According to DFT-HSE06, Ti3W2Ru (P4/mmm) has a unit cell volume of 91.57 Å³, a number of atoms in the cell of 6 and a volume per atom of 15.26 Å³.
At the DFT-PBE level, orthorhombic InBPSb (Pmm2, orthorhombic) shows a unit cell volume of 88.03 Å³, a number of atoms in the cell of 4 and a volume per atom of 22.01 Å³.
At the DFT-r2SCAN level, tetragonal Zn$_{3}$HgTe$_{4}$ (P$\bar{4}$m2, tetragonal) shows a unit cell volume of 241.4 Å³ and a number of formula units Z of 1.
At the PET-MAD-S 1.6 (machine-learned potential) level, polar orthorhombic ZrO$_{2}$ shows a unit cell volume of 136.4 Å³ and a number of atoms in the cell of 12.
At the DFT-r2SCAN level, monoclinic Pb$_{2}$Sn$_{2}$Zn$_{2}$Ba$_{3}$ (Cm, monoclinic) shows a unit cell volume of 608.7 Å³ and a number of atoms in the cell of 18.
According to DFT-r2SCAN, Cs3CoO4 (I-42m) has a unit cell volume (Z = 2) of 373.4 Å³ and a volume per atom of 23.34 Å³.
According to DFT-PBEsol, orthorhombic In$_{2}$La$_{3}$ (Immm, orthorhombic) has a unit cell volume (10 atoms) of 305.6 Å³.
According to DFT-HSE06, tetragonal Ag$_{2}$MgSiSe$_{4}$ (I$\bar{4}$2m, tetragonal) has a unit cell volume of 406.0 Å³, a number of formula units Z of 2 and a volume per atom of 25.37 Å³.
At the DFT-r2SCAN level, CdZn4Se4S (Imm2) shows a unit cell volume of 463.6 Å³ and a number of atoms in the cell of 20.
At the DFT-r2SCAN level, hexagonal IrKTe$_{2}$ (P6$_{3}$/mmc, hexagonal) shows a unit cell volume (8 atoms) of 226.6 Å³.
At the DFT-r2SCAN level, tetragonal VNb$_{14}$Ta (P4/mmm, tetragonal) shows a unit cell volume (16 atoms) of 285.6 Å³.
According to r2SCAN+SOC, tetragonal Ni$_{4}$AuPdRh$_{2}$Ge$_{4}$ (I4mm, tetragonal) has a unit cell volume of 322.2 Å³ and a number of atoms in the cell of 24.
At the DFT-HSE06 level, monoclinic Ni$_{2}$Co$_{2}$Mn (C2/m, monoclinic) (remark: doubtful) shows a unit cell volume of 122.9 Å³ and a number of atoms in the cell of 10.
At the DFT-PBE level, VCoSi (F-43m) shows a unit cell volume (Z = 4) of 158.9 Å³.
According to TM, cubic Sn$_{7}$Pd$_{3}$ (Im$\bar{3}$m, cubic) has a unit cell volume (40 atoms) of 877.0 Å³.
At the r2SCAN+D4 level, rhombohedral TaSc$_{2}$S$_{6}$ (R$\bar{3}$, rhombohedral) shows a unit cell volume (hexagonal axes) of 573.2 Å³ and a number of formula units Z of 3.
At the r2SCAN+rVV10 level, LiLaS2 (P3m1) shows a unit cell volume of 100.9 Å³ and a number of atoms in the cell of 4.
At the DFT (LDA) level, monoclinic Al$_{2}$NaKPo$_{3}$Te (C2, monoclinic) shows a unit cell volume (Z = 2) of 488.4 Å³.
According to r2SCAN+rVV10, tetragonal HgCs$_{3}$Cl$_{5}$ (I4/mcm, tetragonal) has a unit cell volume (36 atoms) of 1241 Å³.
At the DFT-PBEsol level, Mn2FeAl (F-43m) (remark: doubtful) shows a unit cell volume (16 atoms) of 180.5 Å³ and a volume per atom of 11.28 Å³.
At the SCAN+rVV10 level, tetragonal SnCuNi$_{2}$ (P4/mmm, tetragonal) shows a unit cell volume of 50.91 Å³ and a number of atoms in the cell of 4.
At the DFT-r2SCAN level, tetragonal Sn$_{4}$GaPd$_{3}$Sr$_{2}$ (P$\bar{4}$m2, tetragonal) shows a unit cell volume (10 atoms) of 235.3 Å³.
At the GFN1-xTB (tight binding) level, SnSi2 (P3m1) shows a unit cell volume (6 atoms) of 151.2 Å³.
At the rev-vdW-DF2 level, orthorhombic SO$_{2}$Cl$_{2}$ (Fdd2, orthorhombic) shows a unit cell volume (Z = 8) of 841.5 Å³ and a volume per atom of 21.04 Å³.
At the EAM (force field) level, triclinic Ni$_{6}$PtCu$_{3}$Co$_{4}$ (P1, triclinic) shows a unit cell volume of 157.6 Å³ and a number of formula units Z of 1.
According to r2SCAN+rVV10, MoPt2-type Ni$_{2}$V has a unit cell volume (Z = 2) of 66.00 Å³ and a volume per atom of 11.00 Å³.
At the PET-MAD-S 1.6 (machine-learned potential) level, Th3B2C3 (P2/m) shows a unit cell volume (8 atoms) of 125.0 Å³.
At the MEAM (force field) level, fluorite-type Al$_{2}$Pt (Fm$\bar{3}$m, cubic) shows a unit cell volume of 211.4 Å³ and a number of atoms in the cell of 12.
According to DFT-r2SCAN, SmGeSb (Cmcm) has a unit cell volume (12 atoms) of 301.8 Å³.
According to DFT-r2SCAN, PbBeZn₂Se₄ (P3m1) has a unit cell volume (Z = 1) of 195.2 Å³.
According to rev-vdW-DF2, monoclinic POI$_{2}$Br (C2/m, monoclinic) has a unit cell volume (20 atoms) of 662.8 Å³.
At the DFT-PBE level, InCuO (Cmme) (remark: doubtful: it relaxed to a cell whose proportions differ from the given one's by over 8%) shows a unit cell volume of 223.4 Å³ and a number of formula units Z of 4.